{"formula": "Zn3O5C", "sg": "C2", "case": "spin polarization neglected", "xc": "r²SCAN+rVV10", "density [g/cm³]": 5.09, "cohesive energy [eV/atom]": 4.54}
{"formula": "potassium tetrafluoroargentate(III)", "sg": "I4/mcm", "xc": "r²SCAN", "mean electron effective mass [electron masses]": 6.90}
{"formula": "AgPd2Mg7", "sg": "P3m1", "xc": "r²SCAN", "formation energy [eV per atom]": -0.28}
{"formula": "α-SnS", "sg": "Pnma", "case": "O on S's site, in the growth that favours it most", "xc": "r²SCAN+rVV10 with HSE06 band edges", "formation energy with Fermi level at valence band top (charge 0) [eV]": 0.73, "formation energy with Fermi level at valence band top (charge -1) [eV]": 2.54, "formation energy with Fermi level at valence band top (charge -2) [eV]": 3.69}
{"formula": "stannite SnZnAg2Te4", "xc": "r²SCAN+rVV10", "bulk over shear modulus": 3.18, "longitudinal sound speed [km/s]": 3.32, "transverse sound speed [km/s]": 1.56, "mean sound speed [km/s]": 1.76, "Debye temperature [K]": 166, "minimum lattice thermal conductivity [W/(m K)]": 0.36}
{"formula": "PuTl2O4", "sg": "C2/m", "xc": "r²SCAN+U", "sizes of spin moments (with spin-orbit coupling, Pu) [μB]": 1.64}
{"formula": "Cd3Ag2Au4", "sg": "C2/m", "xc": "r²SCAN+D4+SOC", "computed band gap [eV]": 0.00}
{"formula": "Cr2PdPt9", "sg": "P4/mmm", "xc": "r²SCAN", "sizes of spin moments (with spin-orbit coupling, Cr) [μB]": 3.14, "sizes of spin moments (with spin-orbit coupling, Pd) [μB]": 0.20}
{"formula": "manganese antimonate", "sg": "P321", "case": "(03-32) face", "xc": "r²SCAN+U", "surface ionization energy [eV]": 6.34}
{"formula": "Na3Ba3Sb2Bi", "sg": "P-62m", "xc": "PET-OMat-S (machine-learned potential)", "volume [Å³ per atom]": 36.7}
{"formula": "Zn2LaSrSi2", "sg": "Pmma", "xc": "SevenNet-l3i5 (machine-learned potential)", "lowest optical phonon at the zone centre (negative if imaginary) [cm⁻¹]": 54.16}
{"formula": "Co3FeMn4", "sg": "Pmmm", "xc": "BEEF-vdW", "density of states within about 0.2 eV of the Fermi level [states/eV per atom]": 0.869, "spin polarisation near the Fermi level [%]": 79.13, "largest spin moment on one atom [μB]": 2.735}
{"formula": "C8H8O6Zn", "sg": "C2/c", "xc": "r²SCAN+rVV10", "elastic constant (C46) [GPa]": 4.0}
{"formula": "Ca2CN2F2", "sg": "P-3m1", "xc": "r²SCAN", "field gradient Vzz (N) [×10²¹ V/m²]": 1.53, "field gradient's asymmetry (N)": 0.00, "quadrupole coupling size (N) [MHz]": 0.754, "highest NQR line (N) [MHz]": 0.565, "field gradient Vzz (F) [×10²¹ V/m²]": -0.51, "field gradient's asymmetry (F)": 0.00}
{"formula": "β-germanium disulfide", "sg": "P2_1/c", "case": "F_S, Wyckoff site 4e at 0.22, 0.04, 0.38, growth conditions giving the lowest defect formation energy", "xc": "r²SCAN+rVV10 with HSE06 band edges", "remark": "further charges may be stable", "formation energy with Fermi level at valence band top (charge +1) [eV]": -0.52, "formation energy with Fermi level at valence band top (charge 0) [eV]": 1.43, "formation energy with Fermi level at valence band top (charge -1) [eV]": 3.33}
{"formula": "anorthite (CAS2)", "sg": "P-1", "case": "Li_Ca, 2i position, fractional coordinates 0.19, 0.08, 0.08", "xc": "r²SCAN with HSE06 band edges", "remark": "further charges may be stable", "zero phonon line (electron capture at charge 0) [eV]": 4.87, "relaxation energy (electron capture at charge 0) [eV]": 1.69, "mean phonon energy (electron capture at charge 0) [meV]": 75, "lower bound on the Huang Rhys factor (electron capture at charge 0)": 22.5, "classical barrier to nonradiative capture (electron capture at charge 0) [eV]": 1.50, "emission peak if radiative (electron capture at charge 0) [eV]": 3.18}
{"formula": "ABW-type LiZnPO4·H2O", "xc": "r²SCAN shifted to the HSE06 gap", "refractive index at long wavelengths": 1.55, "electronic permittivity": 2.40, "refractive index at 589 nm": 1.56, "birefringence at long wavelengths": 0.019, "birefringence at 589 nm": 0.020, "Abbe number": 75}
{"formula": "V13BaO18", "sg": "P1", "xc": "r²SCAN+U", "magnetisation [T]": 0.10}
{"formula": "CaTiIr2Ge", "sg": "I-4m2", "xc": "r²SCAN", "permittivity at 633 nm (ε1)": 11, "permittivity at 633 nm (ε2)": 13}
{"formula": "DyPmRb2Se4", "sg": "P2/m", "xc": "r²SCAN+rVV10", "electron mass (along b) [m_e]": 0.47, "electron mass (along a) [m_e]": 0.51, "electron mass (normal to the ab plane) [m_e]": 0.73}
{"formula": "BiSr3As", "sg": "P2_1/c", "xc": "r²SCAN+rVV10", "electron mass (at 15° from [101]) [m_e]": 0.15, "electron mass (at 13° from [10−1]) [m_e]": 0.17, "electron mass (along b) [m_e]": 0.21}
{"formula": "ordered AlP0.2As0.6Sb0.2", "sg": "Imm2", "xc": "SCAN+rVV10", "volume [Å³ per atom]": 23.4}
{"formula": "yttrium scandate", "sg": "R-3", "case": "(01-12) face, O termination above O and Y, from the bulk band edges", "xc": "HSE", "surface electron affinity [eV]": -0.13}
{"formula": "Cmc21 WP2(010) on R-3m CsICl2(10-11)", "xc": "r²SCAN+rVV10", "shortest distance across [Å]": 2.47, "interface dipole [eV]": 0.05}
{"formula": "pre-perovskite lead titanate", "case": "Pb_Ti", "xc": "r²SCAN with HSE06 band edges", "remark": "further charges may be stable", "transition level above valence band (0/-2) [eV]": 2.23, "transition level below conduction band (0/-2) [eV]": 1.28}
{"formula": "PtMn2Sb6", "sg": "P-31m", "xc": "r²SCAN", "volume [Å³ per atom]": 24.1}
{"formula": "CdSn2F6·6H2O", "sg": "P-1", "xc": "r²SCAN+rVV10", "formation energy [eV per atom]": -1.53}
{"formula": "SnZrSrRaO6", "sg": "F-43m", "xc": "r²SCAN shifted to the HSE06 gap", "refractive index at long wavelengths": 1.98, "electronic permittivity": 3.92, "refractive index at 589 nm": 2.01, "Abbe number": 42, "onset of direct absorption at 1 per μm [eV]": 6.18, "computed onset above band gap [eV]": 0.39}
{"formula": "La3AgSnSe7", "sg": "P63", "case": "at 300 K", "xc": "r²SCAN+rVV10", "lattice thermal conductivity (a) [W/(m K)]": 1.0, "lattice thermal conductivity (b) [W/(m K)]": 1.0, "lattice thermal conductivity (c) [W/(m K)]": 1.5}
{"formula": "gallium nitride", "sg": "P6_3mc", "case": "Cr_i diffusion, wurtzite, charge state +3, unpaired electrons: 3", "xc": "r²SCAN", "migration barrier (within the (0 0 1) plane) [eV]": 2.17, "upper bound on the migration barrier (in all three dimensions) [eV]": 2.41}
{"formula": "Sr2BiInO6", "sg": "P21/c", "case": "electrons", "xc": "r²SCAN + SOC", "Seebeck coefficient at 900 K (doping 1e+18 per cm³) [μV/K]": -556, "Seebeck coefficient at 900 K (doping 1e+19 per cm³) [μV/K]": -359, "Seebeck coefficient at 900 K (doping 1e+20 per cm³) [μV/K]": -174}
{"formula": "Sc3LiS4", "sg": "Cmmm", "xc": "r²SCAN", "bulk modulus [GPa]": 87}